Computed values

formula	symmetry	theory	max. EO coefficient rij [pm/V]	maximum n³r [pm/V]	maximum electro-optic figure of merit n³r/ε (ε along the field) [pm/V]
CaIn2SnO6	R3	r²SCAN	0.74	6.06	0.53
MgBeO2	Pna21	r²SCAN	2.24	11.1	1.42
Bi6TiO8(PO4)2	C2	r²SCAN	7.64	86.4	2.21
LiSr3Be3(BO3)3F4	R3m	r²SCAN	0.90	3.60	0.49
MgHg2S3	Imm2	r²SCAN and r²SCAN+rVV10	11.8	202	13.7
Zn2PN3	Cmc21	r²SCAN	0.87	9.79	0.97
Bi7O5F11	C2	r²SCAN	1.86	14.6	0.48
CaAl2As2O7	R32	r²SCAN	0.95	5.30	0.67
GaAl2P3	Cc	r²SCAN	1.21	27.2	2.69
RbPbIO6	P6322	r²SCAN	0.74	3.79	0.39
Cu2ZnSiTe2Se2	C2	r²SCAN	6.52	199	16.8
Ga2TiO5	P21	r²SCAN	1.46	13.1	0.84
Ga7Te10	R32	r²SCAN and r²SCAN+rVV10	1.96	51.2	4.60
stillwellite-type barium borophosphate	-	r²SCAN	0.47	2.17	0.28
CaBi2HfO6	R3	r²SCAN	20.1	226	7.63
PZT 50/50 (Pb2ZrTiO6)	Cm	r²SCAN	30.2	404	7.33